[r2SCAN+rVV10] Sr4Ca2Se3Cl6 in #157: unit cell volume = 424.6 Å³, number of atoms in the cell = 15
[DFT (PBE)] InSc3Al2N6 in #156: unit cell volume = 161.7 Å³, number of formula units Z = 1, volume per atom = 13.48 Å³
[hybrid DFT (HSE06)] Ba7CrNb4V4O24 in C2: unit cell volume = 1051 Å³, number of formula units Z = 2
[DFT (PBEsol)] KLi2SbS4 in I-42m: unit cell volume (16 atoms) = 372.3 Å³
[DFT (PBEsol)] NaLiS2 in P3m1: unit cell volume (8 atoms) = 151.9 Å³
[DFT (PBEsol)] TlHgInBrCl5 in #1: unit cell volume (9 atoms) = 274.5 Å³
[DFT (r2SCAN)] CuAuAgZn4 in #10: unit cell volume (Z = 2) = 217.7 Å³
[DFT (r2SCAN)] FeCoPt2 in #65: unit cell volume (Z = 2) = 109.3 Å³, volume per atom = 13.66 Å³
[hybrid DFT (HSE06)] IrB in P4/nmm: unit cell volume (Z = 2) = 42.13 Å³
[DFT (r2SCAN)] Fe3GaH in #221: unit cell volume (Z = 1) = 50.70 Å³
[r2SCAN+rVV10] Zn3Al2Te6 in #146: unit cell volume (hexagonal axes) = 985.1 Å³, number of formula units Z = 3
[DFT (PBE)] Pb3S2Se in #164: unit cell volume (6 atoms) = 167.6 Å³, volume per atom = 27.93 Å³
[DFT (r2SCAN)] LaRh2GaSi in #129: unit cell volume = 180.5 Å³, number of formula units Z = 2
[DFT (PBEsol)] Pb9Cd3Se4S2Te6 in #12: unit cell volume = 1380 Å³, number of atoms in the cell = 48
[DFT (r2SCAN)] LiAuBi2Se4 in #10: unit cell volume = 197.0 Å³, number of atoms in the cell = 8
[DFT (r2SCAN)] MgCd4Se5 in I-4: unit cell volume = 566.0 Å³, number of formula units Z = 2
[vdW-DF3-opt2] Cs2AgF4 in #64: unit cell volume = 583.8 Å³, number of formula units Z = 4, volume per atom = 20.85 Å³
[DFT (r2SCAN)] KTlLiRhF6 in #216: unit cell volume (40 atoms) = 537.6 Å³
[DFT (r2SCAN)] MoCr2C in #63: unit cell volume (Z = 4) = 167.5 Å³
[PET-OMat-S (machine-learned potential)] CaLaCuGa in #216: unit cell volume (16 atoms) = 396.4 Å³
[HISS] ZnGa2O4 in #74: unit cell volume = 282.4 Å³, number of formula units Z = 4
[GFN1-xTB (tight binding)] pyrite-type RuO2: unit cell volume = 116.6 Å³, number of atoms in the cell = 12, volume per atom = 9.716 Å³
[r2SCAN+D3(BJ)] MgSc2SiO6 in #148: unit cell volume (hexagonal axes, 30 atoms) = 291.2 Å³, volume per atom = 9.706 Å³
[DFT (PBEsol)] PbSn4S5 in #12: unit cell volume = 481.3 Å³, number of formula units Z = 2
[EAM (force field)] Ti2CuNiAl10 in #6: unit cell volume (Z = 1) = 226.1 Å³, volume per atom = 16.15 Å³
[DFT (PBEsol)] In4PAs2Sb in #38: unit cell volume = 465.0 Å³, number of formula units Z = 2, volume per atom = 29.06 Å³
[DFT (PBEsol)] Ta2F in #12 (remark: doubtful: it relaxed to a cell whose proportions differ from the given one's by over 8%): unit cell volume = 94.07 Å³, number of atoms in the cell = 6, volume per atom = 15.68 Å³
[MACE-MPA-0+D3(BJ) (machine-learned potential)] Rb4SeTe in #166: unit cell volume (hexagonal axes) = 836.6 Å³, number of formula units Z = 3, volume per atom = 46.48 Å³
[DFT (r2SCAN)] chalcopyrite CdGeAs2: unit cell volume (Z = 4) = 405.0 Å³
[PET-OMat-S (machine-learned potential)] Zr3Pd5 in P4/mmm: unit cell volume = 142.7 Å³, number of formula units Z = 1
[DFT (PBEsol)] NaLi2LaP2 in #164: unit cell volume (6 atoms) = 111.9 Å³
[hybrid DFT (HSE06)] Sr2Si3O8 in C2/m: unit cell volume = 293.3 Å³, number of formula units Z = 2